Computed values

Crystal & Space group & Theory & Result \\
\hline
TlYSiS4 & P21/m & r2SCAN+rVV10 & electrons per atom (filled shells, Tl 6s) 1.9; band centre from the valence band top (filled shells, Tl 6s) -3.67 eV; electrons per atom (filled shells, Tl 6p) 0.8; electrons per atom (filled shells, Y 4d) 1.7; electrons per atom (filled shells, Si 3p) 2.2; electrons per atom (filled shells, S 3p) 4.7 \\
Ca$_2$Pt$_2$In$_3$Ga & Cm, No. 8 & r2SCAN meta-GGA & electrons per atom (filled shells, Ga 4s) 1.3; band centre from the Fermi level (filled shells, Ga 4s) -6.43 eV; electrons per atom (filled shells, Ga 4p) 2.4; band centre from the Fermi level (filled shells, Ga 4p) -2.98 eV \\
BaPt$_2$Cu$_3$ & P6/mmm, No. 191 & r2SCAN meta-GGA & electrons per atom (filled shells, Ba 5p) 6.0; band centre from the Fermi level (filled shells, Ba 5p) -13.00 eV; electrons per atom (filled shells, Pt 5d) 9.3; band centre from the Fermi level (filled shells, Pt 5d) -2.66 eV; electrons per atom (filled shells, Cu 3d) 9.8; band centre from the Fermi level (filled shells, Cu 3d) -2.55 eV \\
Zr$_4$CuGa$_3$ & Pmm2, No. 25 & r2SCAN meta-GGA & electrons per atom (filled shells, Ga 4p) 2.5; band centre from the Fermi level (filled shells, Ga 4p) -2.25 eV \\
double perovskite Sr$_2$GdNbO$_6$ & - & r2SCAN meta-GGA & electrons per atom (filled shells, O 2p) 5.0; band centre from the valence band top (filled shells, O 2p) -1.68 eV \\
LaAl$_2$CmO$_6$ & Imm2, No. 44 & r2SCAN meta-GGA & electrons per atom (filled shells, Cm 6d) 1.1; band centre from the valence band top (filled shells, Cm 6d) -3.33 eV; electrons per atom (filled shells, Cm 5f) 7.1; band centre from the valence band top (filled shells, Cm 5f) -1.32 eV; electrons per atom (filled shells, O 2p) 5.0; band centre from the valence band top (filled shells, O 2p) -2.91 eV \\
Cs$_2$LiMo$_3$F$_{12}$ & R$\bar{3}$m, No. 166 & r2SCAN+U & electrons per atom (filled shells, Cs 5p) 6.0; band centre from the valence band top (filled shells, Cs 5p) -7.53 eV; electrons per atom (filled shells, Mo 4d) 3.9; band centre from the valence band top (filled shells, Mo 4d) -2.79 eV; electrons per atom (filled shells, F 2p) 5.7; band centre from the valence band top (filled shells, F 2p) -4.53 eV \\
La$_6$NSe$_3$S$_2$ & C2/m, No. 12 & r2SCAN+rVV10 & electrons per atom (filled shells, La 5d) 1.8; band centre from the Fermi level (filled shells, La 5d) -2.92 eV; electrons per atom (filled shells, La 4f) 0.2; band centre from the Fermi level (filled shells, La 4f) -2.46 eV; electrons per atom (filled shells, N 2p) 4.0; band centre from the Fermi level (filled shells, N 2p) -2.92 eV \\
C$_4$H$_{15}$N$_5$O$_5$S & P$\bar{1}$, No. 2 & r2SCAN+rVV10 & electrons per atom (filled shells, C 2p) 2.5; band centre from the valence band top (filled shells, C 2p) -5.25 eV; electrons per atom (filled shells, H 1s) 0.5; band centre from the valence band top (filled shells, H 1s) -6.10 eV; electrons per atom (filled shells, O 2p) 4.9; band centre from the valence band top (filled shells, O 2p) -2.59 eV \\
BaNd$_2$Sc$_2$O$_7$ & P4$_2$/mnm, No. 136 & r2SCAN meta-GGA & electrons per atom (filled shells, O 2p) 5.0; band centre from the valence band top (filled shells, O 2p) -1.49 eV \\
tetragonal Ba₂TiMoO₆ & I4/mmm & r2SCAN+U & electrons per atom (filled shells, O 2p) 5.1; band centre from the valence band top (filled shells, O 2p) -3.36 eV \\
CaMg4Si3 & P4/mmm & r2SCAN meta-GGA & electrons per atom (filled shells, Si 3p) 4.3; band centre from the Fermi level (filled shells, Si 3p) -2.76 eV \\
RhAsTe & Pca21 & r2SCAN meta-GGA & electrons per atom (filled shells, Rh 4d) 8.2; band centre from the valence band top (filled shells, Rh 4d) -2.64 eV; electrons per atom (filled shells, As 4s) 1.7; band centre from the valence band top (filled shells, As 4s) -10.87 eV; electrons per atom (filled shells, As 4p) 3.4; band centre from the valence band top (filled shells, As 4p) -3.27 eV \\
LaTiSiO$_5$ & C2/c, No. 15 & r2SCAN+U & electrons per atom (filled shells, La 5d) 1.1; band centre from the valence band top (filled shells, La 5d) -5.20 eV; electrons per atom (filled shells, La 4f) 0.2; band centre from the valence band top (filled shells, La 4f) -4.10 eV; electrons per atom (filled shells, Ti 3d) 2.1; band centre from the valence band top (filled shells, Ti 3d) -2.91 eV \\
Ca$_2$Zn$_2$Ge & C2/m, No. 12 & r2SCAN meta-GGA & electrons per atom (filled shells, Zn 3d) 10; band centre from the Fermi level (filled shells, Zn 3d) -7.50 eV; electrons per atom (filled shells, Ge 4s) 1.8; band centre from the Fermi level (filled shells, Ge 4s) -8.50 eV; electrons per atom (filled shells, Ge 4p) 4.3; band centre from the Fermi level (filled shells, Ge 4p) -2.40 eV \\
NaMg$_2$(SO$_3$)$_2$(OH)·H$_2$O & P$\bar{1}$, No. 2 & r2SCAN+rVV10 & electrons per atom (filled shells, H 1s) 0.3; band centre from the valence band top (filled shells, H 1s) -7.31 eV; electrons per atom (filled shells, S 3p) 2.1; band centre from the valence band top (filled shells, S 3p) -5.31 eV; electrons per atom (filled shells, O 2p) 5.1; band centre from the valence band top (filled shells, O 2p) -3.72 eV \\